Computed values

formula	symmetry	theory	remark	energy relative to the composition-weighted average of LiAuC$_{2}$ and NaAuC$_{2}$ in their P$\bar{6}$m2 forms [meV atom⁻¹]
Au$_{3}$Li$_{2}$NaC$_{6}$	R32	WC	doubtful: it includes the strain energy of another functional's geometry	1.765